{"compound": "cubic perovskite SrTiO3", "system": "gap: HSE06, wavelength: 589, thickness: 500", "method": "r²SCAN with independent particles and HSE06's gap, where absorption reaches 1 per μm", "remark": "by direct transitions alone, 0.39 eV above the indirect gap", "photon energy at which absorption reaches 1 per μm [eV]": 3.72}